DFT results

formula  case  method  remark  result
non-crystalline HfSiO4  As incorporated on the O site (As_{O})  hybrid DFT (HSE06)  this method failed its lab check; a learned potential made the glass  standard deviation of the (+1/0) trap level above E_V among sites 0.58 eV; standard deviation of the (0/-1) trap level above E_V among sites 0.51 eV; standard deviation of the (+1/-1) trap level above E_V among sites 0.30 eV
non-crystalline La2O3  Hf incorporated on the La site (Hf_{La})  hybrid DFT (HSE06)  this method failed its lab check; a learned potential made the glass; the carrier often lies away from the defect  standard deviation of the (+1/0) trap level above E_V among sites 0.38 eV; standard deviation of the (0/-1) trap level above E_V among sites 0.37 eV; standard deviation of the (+1/-1) trap level above E_V among sites 0.25 eV
non-crystalline Zr2Al2O7  H interstitial defect (H_{i})  hybrid DFT (HSE06)  this method failed its lab check; a learned potential made the glass  standard deviation of the (+1/-1) trap level above E_V among sites 0.14 eV
non-crystalline La2Hf2O7  Ta incorporated on the Hf site (Ta_{Hf})  hybrid DFT (HSE06)  this method failed its lab check; a learned potential made the glass  standard deviation of the (+1/0) trap level above E_V among sites 0.23 eV; standard deviation of the (0/-1) trap level above E_V among sites 0.26 eV; standard deviation of the (+1/-1) trap level above E_V among sites 0.15 eV